Computed values

- ZrB8 [Cm]: PET-MAD, harmonic, at constant volume, on a structure that the potential relaxed and DFT didn't harmonic phonon heat capacity at 298 K calculated with a machine-learned potential 119.7 J/(mol K)
- Ni4Zr [C2/m]: r²SCAN energy above the hull (EAH) 2 meV atom⁻¹, cohesive energy of the solid 5.22 eV per atom, electronic density of states at the Fermi level N(EF) 0.90 per eV per atom, bare electronic specific heat coefficient γ 10.55 mJ/(mol K²), ρ 8.63 g/cm^3; vs lab value: Ni4Zr (phase not stated): density = 8.4 g/cm³
- NpTl2Cs3Se6 [C2/m]: r2SCAN+rVV10 energy above the hull (EAH) 93 meV atom⁻¹, cohesive energy of the solid 3.42 eV per atom, electronic density of states at the Fermi level N(EF) 0.43 per eV per atom, bare electronic specific heat coefficient γ 12.1 mJ/(mol K²), ρ 6.39 g/cm^3, formation energy E_f calculated with spin–orbit coupling (SOC) -1.054 eV per atom
- PtCo2La5 [I4/mcm]: r²SCAN energy above the hull (EAH) 108 meV atom⁻¹, cohesive energy of the solid 4.63 eV per atom, electronic density of states at the Fermi level N(EF) 0.79 per eV per atom, bare electronic specific heat coefficient γ 14.96 mJ/(mol K²), ρ 8.22 g/cm^3, formation energy E_f calculated with spin–orbit coupling (SOC) -0.277 eV per atom
- PbBaTeO6 [P312]: r2SCAN, harmonic, at constant volume lattice specific heat at 298 K in the harmonic approximation (r2SCAN) 174.6 J/(mol K)
- LaPtGaN [P4/nmm]: r²SCAN energy above the hull (EAH) 10 meV atom⁻¹, cohesive energy of the solid 5.46 eV per atom, electronic density of states at the Fermi level N(EF) 0.29 per eV per atom, bare electronic specific heat coefficient γ 2.76 mJ/(mol K²), ρ 9.82 g/cm^3, formation energy E_f calculated with spin–orbit coupling (SOC) -1.137 eV per atom
- LaCo2Al3 [Cmcm]: r²SCAN energy above the hull (EAH) 56 meV atom⁻¹, cohesive energy of the solid 4.48 eV per atom, electronic density of states at the Fermi level N(EF) 0.35 per eV per atom, bare electronic specific heat coefficient γ 4.92 mJ/(mol K²), ρ 5.50 g/cm^3
- Zn2NiSc3 [Cmmm]: r²SCAN energy above the hull (EAH) 9 meV atom⁻¹, cohesive energy of the solid 3.70 eV per atom, electronic density of states at the Fermi level N(EF) 0.66 per eV per atom, bare electronic specific heat coefficient γ 9.42 mJ/(mol K²), ρ 5.14 g/cm^3
- sodium ferrate(IV) (Na4FeO4) [P-1]: harmonic phonons in HSE06 (with PBEsol+U's Born charges) phonon entropy at 298 K calculated with the HSE06 hybrid functional 212.4 J/(mol K), harmonic vibrational specific heat Cv at T = 298 K calculated with HSE06 187.2 J/(mol K), upper-to-lower edge frequency ratio of the lowest phonon band gap (HSE06, 1 if no gap) 1.38, HSE06 highest zone-center phonon frequency without the non-analytical correction 709 cm-1, largest imaginary phonon frequency (HSE06, given as negative, 0 if none) 0 cm-1, lowest zone-center optical phonon frequency (HSE06, imaginary shown as negative) 60 cm-1
- Sn3ZnSb4 [R3m]: r2SCAN+rVV10 energy above the hull (EAH) 102 meV atom⁻¹, cohesive energy of the solid 2.85 eV per atom, electronic density of states at the Fermi level N(EF) 0.17 per eV per atom, bare electronic specific heat coefficient γ 3.20 mJ/(mol K²), ρ 5.34 g/cm^3, formation energy E_f calculated with spin–orbit coupling (SOC) 0.055 eV per atom
- Co4Pt5 [I4/mmm]: r²SCAN energy above the hull (EAH) 48 meV atom⁻¹, cohesive energy of the solid 5.35 eV per atom, electronic density of states at the Fermi level N(EF) 0.73 per eV per atom, bare electronic specific heat coefficient γ 15.57 mJ/(mol K²), ρ 16.5 g/cm^3, formation energy E_f calculated with spin–orbit coupling (SOC) -0.084 eV per atom
- Be2SeTe [I-42d]: PET-OMAD-S (machine-learned potential) lowest zone-centre optic mode frequency (negative when imaginary) 104.3 cm-1, direction-averaged CLTE at 300 K 7.527 ppm/°C, thermodynamic Grüneisen parameter γth at 300 K 0.879, Cp (300 K) 81.40 J/(mol K), entropy at 298.15 K 98.20 J/(mol K)
- TaPdGe [Pnma]: r²SCAN energy above the hull (EAH) 66 meV atom⁻¹, cohesive energy of the solid 5.71 eV per atom, electronic density of states at the Fermi level N(EF) 0.50 per eV per atom, bare electronic specific heat coefficient γ 3.51 mJ/(mol K²), ρ 12.65 g/cm^3, formation energy E_f calculated with spin–orbit coupling (SOC) -0.397 eV per atom
- Al3RhPd2 [P-3m1]: GGA-PBEsol direction-averaged CLTE at 300 K 11.98 ppm/°C, thermodynamic Grüneisen parameter γth at 300 K 2.363, Cp (300 K) 142.86 J/(mol K), entropy at 298.15 K 188.40 J/(mol K)
- IrCs2Br4Cl2 [I4/mmm]: r2SCAN+rVV10 isochoric molar heat capacity at 50 K 113.4 J/(mol K), isochoric molar heat capacity at 100 K 172.8 J/(mol K), isochoric molar heat capacity at 200 K 207.9 J/(mol K), isochoric molar heat capacity at 298 K 216.9 J/(mol K), isochoric molar heat capacity at 600 K 222.3 J/(mol K), isochoric molar heat capacity at 1000 K 224.1 J/(mol K)
- Co0.67B0.28C0.05 glass: r²SCAN (remark: a learned potential made the glass) vibrational entropy S_vib at 300 K 2.66 k_B per atom, ZPE 57.5 meV atom⁻¹
- Ir2CaSi2 [Pnma]: r2SCAN, harmonic edge wavenumber ratio ν_high/ν_low for the first gap in the r2SCAN lattice vibration spectrum (1 in the absence of a gap) 1.23, r2SCAN ZPE 40.6 meV atom⁻¹, r2SCAN phonon entropy Sph(298 K) 149.0 J/(mol K)
- Zn7AuY2 [P-4m2]: r²SCAN energy above the hull (EAH) 47 meV atom⁻¹, cohesive energy of the solid 2.60 eV per atom, electronic density of states at the Fermi level N(EF) 0.51 per eV per atom, bare electronic specific heat coefficient γ 11.9 mJ/(mol K²), ρ 7.67 g/cm^3, formation energy E_f calculated with spin–orbit coupling (SOC) -0.410 eV per atom
- MgCo3C [Pm-3m], constrained to the Co3ZnC lattice: PBEsol+DMFT γ 19.480 mJ/(mol K²)
- YSc2 [I4/mmm]: PET-OMAD-S (machine-learned potential) lowest zone-centre optic mode frequency (negative when imaginary) 121.0 cm-1, direction-averaged CLTE at 300 K 11.37 ppm/°C, thermodynamic Grüneisen parameter γth at 300 K 0.982, Cp (300 K) 73.02 J/(mol K), entropy at 298.15 K 115.05 J/(mol K)
- florenskyite (FeTiP): r²SCAN vibrational entropy at 50 K 2.1 J/(mol K), vibrational entropy at 100 K 13.5 J/(mol K), vibrational entropy at 200 K 43.2 J/(mol K), vibrational entropy at 298 K 67.2 J/(mol K), vibrational entropy at 600 K 115.5 J/(mol K), vibrational entropy at 1000 K 153.0 J/(mol K)
- chalcopyrite magnesium germanium arsenide (MgGeAs2): GGA-PBEsol direction-averaged CLTE at 300 K 3.601 ppm/°C, thermodynamic Grüneisen parameter γth at 300 K 0.395, Cp (300 K) 92.40 J/(mol K), entropy at 298.15 K 133.36 J/(mol K)
- Al2Rh3W [P4/mmm]: r²SCAN energy above the hull (EAH) 44 meV atom⁻¹, cohesive energy of the solid 6.04 eV per atom, electronic density of states at the Fermi level N(EF) 0.26 per eV per atom, bare electronic specific heat coefficient γ 3.66 mJ/(mol K²), ρ 11.1 g/cm^3, formation energy E_f calculated with spin–orbit coupling (SOC) -0.792 eV per atom
- amorphous Al38Hf32Sc16Ta14 oxide: r2SCAN+rVV10 (remark: a learned potential made the glass) vibrational entropy S_vib at 300 K 2.10 k_B per atom, ZPE 76.6 meV atom⁻¹